Computed values

KMnCl3·2H2O [P-1, no. 2] | DFT-HSE06 | electronic permittivity 2.53 | refractive index 1.59 | birefringence 0.081 | reflectance below the gap 0.052 | electronic polarisability 14.2 Å³ per formula unit
CoNb2O6 [P42/mnm] | r²SCAN+U | field gradient Vzz (Co) -9.03 ×10²¹ V/m² | field gradient's asymmetry (Co) 0.23 | quadrupole coupling size (Co) 91.7 MHz | highest NQR line (Co) 19.5 MHz | field gradient Vzz (Nb) 2.60 ×10²¹ V/m² | field gradient's asymmetry (Nb) 0.62
Al4TaSc [F-43m, no. 216] | DFT-r2SCAN | permittivity at 633 nm (ε1) 9.0 | permittivity at 633 nm (ε2) 33
tetragonal Ag4SiO4 (101) on top of rhombohedral Bi2Te3 (0001) | r²SCAN+rVV10 | work of separation 0.70 J/m² | shortest distance across 2.68 Å | interface dipole 0.61 eV
Nb4Cs2O11 [Imma, no. 74] | r²SCAN shifted to the HSE06 gap | refractive index at 589 nm (along a) 2.16 | refractive index at 589 nm (along b) 2.04 | refractive index at 589 nm (along c) 2.10
VPbI4 [C2/m, no. 12] | r²SCAN+U+rVV10 | mean spins with what they induce (V) 3 μB
SCl7I [P21/c, no. 14] | r²SCAN+rVV10 | field gradient Vzz (S) -14.8 ×10²¹ V/m² | field gradient's asymmetry (S) 0.08 | quadrupole coupling size (S) 24.9 MHz | highest NQR line (S) 12.5 MHz | field gradient Vzz (I) -176 ×10²¹ V/m² | field gradient's asymmetry (I) 0.03
CeCsSe2 [P63/mmc, no. 194] | r²SCAN+rVV10 | energy above hull 0.0 meV/atom | cohesive energy 4.66 eV/atom | density 5.13 g/cm³
ScIn2Ga2N5 [Imm2] | DFT-PBEsol | lattice constant a 3.360 Å | lattice constant b 3.367 Å | lattice constant c 23.89 Å | density 5.951 g/cm³ | mean distance to the nearest neighbour 2.031 Å
Cm6NiSb2 [P-6, no. 174] | DFT-r2SCAN | density 11.58 g/cm³ | energy above competing phases 104 meV/atom | cohesive energy 4.16 eV/atom | states at Fermi level 0.66 per eV per atom
Li7Si2 [P-3m1, no. 164] | DFT-r2SCAN | bulk modulus 34 GPa
YOF, B migration by the interstitial mechanism, rhombohedral, charge +3 | CCSD(T) embedded in RPA+ (remark: In r2SCAN a form with the displaced host atom further from the guest, or the host further rearranged, lies up to 0.2 eV below the lowest compact form; In r2SCAN the search met a form with two or more host atoms on other elements' sites, 1.2 eV under the path's top; this method missed its lab check) | migration barrier (within the (0 0 1) plane) 1.01 eV
CaTi2WO8 [C2/m] | DFT-PBEsol | calculated band gap 2.01 eV
KNbO3/KSbO3 on SrTiO3(001) | a dielectric-dependent hybrid + SOC | hole barrier from the first layer into the second 0.371 eV | calculated first layer's gap 2.983 eV | calculated second layer's gap 1.436 eV
BaNb2N4 [Cc] | DFT-r2SCAN | mean on site force constant (Ba) 78 N/m | mean on site force constant (Nb) 542 N/m | mean on site force constant (N) 241 N/m
HfCrAgSe4 [Imma, no. 74] | DFT-r2SCAN | electrons per atom (filled shells, Ag 4d) 9.8 | band centre from the valence band top (filled shells, Ag 4d) -3.65 eV | electrons per atom (filled shells, Cr 3d) 4.7 | band centre from the valence band top (filled shells, Cr 3d) -2.35 eV | electrons per atom (filled shells, Hf 5d) 2.5 | electrons per atom (filled shells, Se 4p) 4.7